First-principles data

| compound | method | magnetic moment per formula unit [μB] |
|---|---|---|
| cubic Mg2Ge | r²SCAN0 | 0.00 |